{"compound": "AlAs(110) [F-43m]/AlInP2(112) [P-4m2] [zincblende (110)] stack", "method": "r²SCAN+rVV10 with HSE06 band edges", "valence offset (film less substrate) [eV]": 0.143, "conduction offset (film less substrate) [eV]": -0.0642}
{"compound": "CrSbSe3", "space_group": "P21/m", "method": "r²SCAN+rVV10", "remark": "may be too low, without LO-TO splitting", "highest phonon frequency [cm-1]": 265}
{"compound": "BaCoZn2Ga", "space_group": "P4/mmm", "method": "DFT (r2SCAN)", "resistivity times mean free path along worst axis [×10⁻¹⁶ Ω m²]": 64.2}
{"compound": "orthorhombic Au2Ag4Sr", "space_group": "Cmmm", "method": "DFT (r2SCAN)", "unscreened plasma energy of free electrons [eV]": 5.70, "least unscreened plasma energy over polarisations [eV]": 5.25, "lowest plasmon [eV]": 7.43, "plasmonic quality −ε1/ε2 at 633 nm": 0.98, "sunlight absorbed by an opaque piece [%]": 28, "daylight through a 10 nm film [%]": 40}
{"compound": "hexagonal Al3FeLa2", "space_group": "P63/mmc", "method": "DFT (r2SCAN)", "field gradient Vzz (Al) [×10²¹ V/m²]": -1.70, "field gradient's asymmetry (Al)": 0.91, "quadrupole coupling size (Al) [MHz]": 6.03, "highest NQR line (Al) [MHz]": 1.62}
{"compound": "CaFeSi2O6", "space_group": "C2/c", "method": "DFT (PBEsol)", "spin moment of Fe [μB]": 3.37}
{"compound": "tetragonal Ru5Ta2MgB2", "space_group": "P4/mbm", "method": "DFT (r2SCAN)", "states at the Fermi level per eV per atom of its element (Ta 5d)": 0.50, "states at the Fermi level per eV per atom of its element (Ru 4d)": 0.68, "states at the Fermi level per eV per atom of its element (B 2p)": 0.088}
{"compound": "trigonal Zn7HgS6Te2", "space_group": "P3m1", "system": "biaxial ε∥ = +3%, (0001) plane", "method": "DFT (PBEsol)", "lowest optical phonon at the zone centre (negative if imaginary) [cm⁻¹]": 21.87, "mean lattice thermal conductivity at 300 K [W/(m K)]": 3.224, "lattice thermal conductivity across the c axis at 300 K [W/(m K)]": 3.842, "mean lattice thermal conductivity at 300 K with a single isotope of each element [W/(m K)]": 3.288}
{"compound": "monoclinic Mo3W(20-1) slab", "space_group": "C2/m", "system": "Mo-terminated, with Mo, W, Mo, Mo, Mo, Mo, W and W beneath", "method": "DFT (r2SCAN)", "outer atoms move out from slab middle (Mo) [Å]": -0.19}
{"compound": "cubic Ga2Ni6Ho3", "space_group": "Im-3m", "method": "DFT (r2SCAN)", "electrons per atom (filled shells, Ho 5d)": 2.3, "band centre from the Fermi level (filled shells, Ho 5d) [eV]": -2.52, "electrons per atom (filled shells, Ni 3d)": 8.9, "band centre from the Fermi level (filled shells, Ni 3d) [eV]": -2.03, "electrons per atom (filled shells, Ga 4s)": 1.2, "band centre from the Fermi level (filled shells, Ga 4s) [eV]": -7.39}
{"compound": "orthorhombic SnGa2Ta5", "space_group": "Fmmm", "method": "DFT (r2SCAN)", "electrons per atom (filled shells, Sn 5s)": 1.2, "band centre from the Fermi level (filled shells, Sn 5s) [eV]": -8.69, "electrons per atom (filled shells, Sn 5p)": 2.9, "band centre from the Fermi level (filled shells, Sn 5p) [eV]": -3.71}
{"compound": "monoclinic BiTeS", "space_group": "C2/m", "method": "r²SCAN with spin–orbit coupling", "remark": "The undoped crystal's own electrons and holes change the coefficient by 10 μV/K or more up to 10²⁰ per cm³ at 300 K, up to 10²⁰ at 600 K and up to 10²¹ at 900 K, and the second set's often at heavier doping and lower temperature too. Those values, of which some even have their sign reversed, hang on the overlap, and on giving electrons and holes the same relaxation time. r2SCAN can close a real gap. HSE06 gives these bands no gap", "undoped conductivity over relaxation time (third, 300 K) [×10¹⁸ per Ω m s]": 4.3, "undoped conductivity over relaxation time (third, 600 K) [×10¹⁸ per Ω m s]": 4.9, "undoped conductivity over relaxation time (third, 900 K) [×10¹⁸ per Ω m s]": 5.5}
{"compound": "tetragonal InNi2Cu", "space_group": "I-4m2", "method": "DFT (PBEsol)", "computed band gap [eV]": 0.00}
{"compound": "rhombohedral HfPuBa2O6", "space_group": "R-3", "method": "r²SCAN+U", "computed band gap [eV]": 1.81}
{"compound": "Co2FeGa(111) [Fm-3m] deposited on Sc2O2S(0001) [P63/mmc]", "method": "r²SCAN+rVV10", "remark": "this method failed a lab check: work of separation", "work of separation [J/m²]": 1.22}
{"compound": "CaAg4P2", "space_group": "Cmmm", "system": "-1.6% biaxial strain in the (001) plane", "method": "PET-MAD-S 1.6 (machine-learned potential)", "lowest optical phonon at the zone centre (negative if imaginary) [cm⁻¹]": 71.30}
{"compound": "beta-Ge3N4", "space_group": "P63/m", "system": "valence-band holes", "method": "r²SCAN with spin–orbit coupling", "Seebeck coefficient at 900 K (doping 1e+18 per cm³) [μV/K]": 801, "Seebeck coefficient at 900 K (doping 1e+19 per cm³) [μV/K]": 603, "Seebeck coefficient at 900 K (doping 1e+20 per cm³) [μV/K]": 404, "Seebeck coefficient at 900 K (doping 1e+21 per cm³) [μV/K]": 204}
{"compound": "ThCr2Si2-type Ni2BaAs2", "method": "DFT (r2SCAN)", "highest mode slope [cm-1/GPa]": 3.8, "highest mode Gruneisen parameter": 1.08, "least Gruneisen parameter of modes from 50 cm-1": 1.04, "bulk modulus [GPa]": 70}
{"compound": "orthorhombic IrMgSb", "space_group": "Pnma", "method": "DFT (r2SCAN)", "reflectance (450 nm) [%]": 45, "reflectance (550 nm) [%]": 44, "reflectance (633 nm) [%]": 44, "reflectance (650 nm) [%]": 47}
{"compound": "orthorhombic Nb3HfCN2", "space_group": "Imm2", "method": "hybrid DFT (HSE06)", "remark": "doubtful: it includes the strain energy of another functional's geometry", "energy of formation [eV per atom]": -1.07}
{"compound": "tetragonal Cu5Pd4Rh", "space_group": "P4/mmm", "method": "DFT (r2SCAN)", "colour CIELAB (L*)": 82, "colour CIELAB (a*)": 1, "colour CIELAB (b*)": 3, "colour CIELAB (C*)": 3}
{"compound": "La0.5Y0.5Ga0.5Lu0.5O3/LaAlxSc1−xO3 (x = 0.5), strained to Ca0.5Pb0.5Sn0.5Ti0.5O3 (001)", "method": "a dielectric-dependent hybrid with spin–orbit coupling", "computed first layer's gap [eV]": 6.645, "computed second layer's gap [eV]": 6.331}
{"compound": "rhombohedral Fe9Zr2Th(02-21) slab", "space_group": "R-3m", "method": "DFT (r2SCAN)", "surface energy [J/m²]": 2.16}
{"compound": "trigonal Ag3Br2Cl", "space_group": "P3m1", "method": "r²SCAN+rVV10", "mean Bader basin volume (Ag) [Å³]": 24.5, "mean Bader basin volume (Br) [Å³]": 34.1, "mean Bader basin volume (Cl) [Å³]": 28.8}